First-principles data

GaTe/WSeS vdW heterojunction by HSE06 with r2SCAN's spin-orbit shift → calculated band gap E_g of WSeS 1.90 eV, calculated band gap E_g of GaTe 2.11 eV
SnS/Cu2WS4 vdW heterojunction by HSE06 with r2SCAN's spin-orbit shift → calculated band gap E_g of Cu2WS4 2.485 eV, calculated band gap E_g of SnS 2.126 eV
SrFI/MgPSe3 vdW heterojunction by HSE06 with r2SCAN's spin-orbit shift → calculated band gap E_g of MgPSe3 3.04 eV, calculated band gap E_g of SrFI 5.42 eV
SnSe on SnS by HSE06 with r2SCAN's spin-orbit shift → calculated band gap E_g of SnS 2.126 eV, calculated band gap E_g of SnSe 1.510 eV
PtSeTe on MoTeSe by HSE06 with r2SCAN's spin-orbit shift → calculated band gap E_g of MoTeSe 1.59 eV, calculated band gap E_g of PtSeTe 1.13 eV
BiTeBr on In2Se3-tet by HSE06 with r2SCAN's spin-orbit shift → calculated band gap E_g of In2Se3-tet 1.50 eV
WTeSe on GeSe by HSE06 with r2SCAN's spin-orbit shift → calculated band gap E_g of GeSe 1.819 eV, calculated band gap E_g of WTeSe 1.493 eV
MgAl2S4/PtTeSe vdW heterojunction by HSE06 with r2SCAN's spin-orbit shift → calculated band gap E_g of PtTeSe 1.131 eV, calculated band gap E_g of MgAl2S4 3.018 eV
MoTeSe on WS2 by HSE06 with r2SCAN's spin-orbit shift → calculated band gap E_g of WS2 2.04 eV, calculated band gap E_g of MoTeSe 1.59 eV
PtSSe on phosphorene by HSE06 with r2SCAN's spin-orbit shift → calculated band gap E_g of phosphorene 1.55 eV, calculated band gap E_g of PtSSe 2.11 eV
HfS2 on MoTe2 by HSE06 with r2SCAN's spin-orbit shift → calculated band gap E_g of MoTe2 1.367 eV, calculated band gap E_g of HfS2 2.007 eV
MoSeS/PdSe2 vdW heterojunction by HSE06 with r2SCAN's spin-orbit shift → calculated band gap E_g of PdSe2 2.252 eV, calculated band gap E_g of MoSeS 1.938 eV
SnS/arsenene vdW heterojunction by HSE06 with r2SCAN's spin-orbit shift → calculated band gap E_g of arsenene 2.12 eV, calculated band gap E_g of SnS 2.13 eV
GaSe on MoSSe by HSE06 with r2SCAN's spin-orbit shift → calculated band gap E_g of MoSSe 1.938 eV, calculated band gap E_g of GaSe 2.983 eV
GaSe/BiI3 vdW heterojunction by HSE06 with r2SCAN's spin-orbit shift → calculated band gap E_g of BiI3 2.164 eV, calculated band gap E_g of GaSe 2.983 eV
MgI2/PtSSe vdW heterojunction by HSE06 with r2SCAN's spin-orbit shift → calculated band gap E_g of PtSSe 2.11 eV, calculated band gap E_g of MgI2 4.25 eV